Within r2SCAN+U+rVV10, NaTlMnCl4 (space group P21/m) is found to have an effective mass of electrons of 1.30 m0.

GdScO3 (space group R-3) was studied in DFT (r2SCAN), where its effective mass of electrons equals 4.40 m0.

Mg3SSe2 (space group P3m1, trigonal) was studied in hybrid DFT (HSE06), where its effective mass of electrons equals 0.23 m0.

Within DFT-LDA, 2H-WTe2 is found to have an effective mass of electrons of 0.37 m0.